Simulation summary

When 3R-MoTe2 is calculated with DFT-r2SCAN, the mean electronic permittivity is 15.50, the mean static permittivity is 16.6, the mean polar phonon is 31 meV and the mean phonon is 20 meV. Experiment gives MoTe2 (2H, P63/mmc) an electronic permittivity of 20.3 (in the basal plane, infrared reflectivity) and a static permittivity of 22.3 (in the basal plane, infrared reflectivity).
When Sn3Pb2Si3 (Amm2) (at 2 GPa) is calculated with MACE-MPA-0 (machine-learned potential) (remark: without LO-TO splitting), the top optical phonon is 351 cm⁻¹.
We ran r2SCAN+rVV10 with HSE06 band edges on Fe on Cd's site in zinc-blende CdTe (F-43m) (in the growth that favours it most) and found that its formation energy with Fermi level at valence band top (charge +1) is 0.08 eV, its formation energy with Fermi level at valence band top (charge 0) is 0.49 eV and its formation energy with Fermi level at valence band top (charge -1) is 2.09 eV.
When interstitial N in Ca3N2 (R-3c) is calculated with r2SCAN with HSE06 band edges, the zero phonon line (hole capture at charge 0) is 1.13 eV and the classical barrier to nonradiative capture (hole capture at charge 0) is 0.09 eV.
When SnCuCa2 (P4/mmm, no. 123) is calculated with DFT-r2SCAN, the energy of formation is -0.36 eV per atom.
We ran DFT-r2SCAN on Hf3Si2 (P4/mbm, no. 127) and found that its absorption of a small sphere in water (400 to 700 nm) is 14 μm²/μm³ and its absorption of a small sphere in water (700 to 1350 nm) is 6.1 μm²/μm³.
We ran MACE-MPA-0 (machine-learned potential) on Cu3Ag3In2 (R-3m) (1 + 1 superlattice) and found that its volume is 16.8 Å³ per atom.
When BiAsSe3 (R3m, no. 160) is calculated with HSE06 with spin–orbit coupling, the undoped carriers of each sign (300 K) is 8.1e+14 per cm³, the undoped carriers of each sign (600 K) is 2.6e+17 per cm³ and the undoped carriers of each sign (900 K) is 2.7e+18 per cm³.
When PaPbLiS4 (Imma, no. 74) is calculated with r2SCAN+rVV10 shifted to the HSE06 gap, the calculated onset above band gap is 0.37 eV, the onset of direct absorption at 10 per μm is 3.03 eV, the direct absorption at 589 nm is 0.00 per μm and the efficiency of an ideal solar cell 0.5 μm thick by direct absorption is 11.6 %.
We ran DFT-r2SCAN on TiCuGd2O6 (P21/m, no. 11) (remark: without LO-TO splitting) and found that its top optical phonon is 735 cm⁻¹.
When AlAgS2 (Pna21, no. 33) is calculated with DFT-r2SCAN (remark: signs depend on the cell's orientation), the Pockels coefficient (r33) is 1.63 pm/V, the Pockels coefficient (r42) is -0.91 pm/V, the Pockels coefficient (r23) is -0.88 pm/V, the Pockels coefficient (r51) is -0.86 pm/V and the Pockels coefficient (r13) is -0.77 pm/V.
When NiTb4Li(010) (Cmc21, no. 36) is calculated with DFT-r2SCAN, the surface energy is 0.87 J/m².
When KSiB3 (R-3m, no. 166) is calculated with r2SCAN+rVV10, the energy of formation is -0.12 eV per atom.
We ran MACE-MPA-0 (machine-learned potential) on V2WO8 (Cmm2) (+0.5% biaxial strain in the (001) plane) and found that its volume is 13.4 Å³ per atom.
When ZnCuRbF6 (Imma, no. 74) is calculated with DFT-r2SCAN, the energy above hull is 0.0 meV/atom, the cohesive energy is 3.61 eV/atom and the density is 4.15 g/cm³.
We ran Boltzmann equation in r2SCAN+U on antipovite (Cu5O10P2) (temperature: 300) (remark: without scattering by spins) and found that its mean lattice thermal conductivity at 300 K by the Boltzmann equation in r2SCAN+U is 1.46 W/(m K), its lattice thermal conductivity in r2SCAN+U at 300 K in the worst direction is 0.93 W/(m K) and its ratio of the lattice thermal conductivity in r2SCAN+U at 300 K in the best direction to that in the worst is 2.09.
We ran DFT-r2SCAN on Al4Y3 (Cmcm, no. 63) and found that its nearest neighbours (Al–Al) is 2.62 Å and its nearest neighbours (Y–Al) is 3.08 Å.
When SrAg2I4 (C2/m, no. 12) is calculated with DFT-r2SCAN, the calculated smallest direct gap is 2.974 eV.
We ran r2SCAN+rVV10 on CdYb2Sb2 (Cmc21, no. 36) and found that its interband ε2 (3 eV) is 20 and its interband ε2 (5 eV) is 7.4.
We ran r2SCAN+U on W4La3PbO14 (C2/m, no. 12) and found that its density is 8.72 g/cm³.
When Fe2Sc2Ge2C (C2/m, no. 12) is calculated with DFT-r2SCAN, the resistivity times mean free path along worst axis is 43.3 ×10⁻¹⁶ Ω m².
We ran r2SCAN+U on NpMnSr2O6 (P21/c, no. 14) and found that its mean electron mass is 6.50 electron masses.
We ran DFT-HSE06 on Be on Ga's site next to Ga on As's site in zinc-blende GaAs (F-43m) (remark: shallow levels aren't counted) and found that its highest stable charge is 1 e and its lowest stable charge is -2 e.
When CuNd2CsSe4(130) (Cmcm, no. 63) is calculated with DFT-r2SCAN (remark: 4f levels left out), the surface ionization energy is 4.28 eV.
We ran DFT-r2SCAN on Pb2P2S6 (P21/c) and found that its energy of formation is -0.55 eV per atom.
When InAl5N3As3 (Cm) is calculated with SOGGA, the calculated gap between filled and empty levels is 0.000 eV.
We ran DFT-r2SCAN on AlAuPtTi (F-43m, no. 216) and found that its energy of formation is -0.73 eV per atom.
We ran DFT-r2SCAN on ZnCu4Ge (Cmcm, no. 63) and found that its colour CIELAB (L*) is 88, its colour CIELAB (a*) is -1, its colour CIELAB (b*) is 6 and its colour CIELAB (C*) is 6.
We ran DFT-r2SCAN on Ba2PdAg (Fm-3m) and found that its unscreened plasma energy of free electrons is 4.43 eV, its lowest plasmon is 1.15 eV, its interband onset is 1.37 eV, its width of clear window above plasmon is 0.22 eV, its sunlight absorbed by an opaque piece is 51 % and its daylight through a 10 nm film is 26 %.
When P63mc AlN(10-10) on P2/c ZnWO4(010) is calculated with r2SCAN+rVV10 with HSE06 band edges, the valence offset (film less substrate) is 1.83 eV and the conduction offset (film less substrate) is 3.12 eV.
When Y2PdSi2 (C2/m) is calculated with DFT-r2SCAN, the volume is 20.0 Å³ per atom.
We ran DFT-r2SCAN on CrNa2O4 (Cmcm, no. 63) and found that its elastic constant (C11) is 77.5 GPa, its elastic constant (C12) is 12.5 GPa, its elastic constant (C13) is 28.4 GPa, its elastic constant (C22) is 82.7 GPa, its elastic constant (C23) is 34.6 GPa and its elastic constant (C33) is 103 GPa.